Calculated properties

Calculations on the Ti_Hf–O_i center in m-hafnium(IV) oxide with HSE06 yield a (+2/+1) level relative to the valence band maximum of 1.01 eV, a (+2/+1) level's depth below the conduction band minimum of 4.68 eV, a (+1/0) level relative to the valence band maximum of 1.19 eV, a donor ionization energy (+1/0) of 4.49 eV, a (0/-2) level relative to the valence band maximum of 2.37 eV and a (0/-2) level's depth below the conduction band minimum of 3.32 eV.

With r2SCAN, we obtain for SrCuMgF6 [P-31c] (remark: without LO-TO splitting) an ω_max(Γ) of 526 1/cm.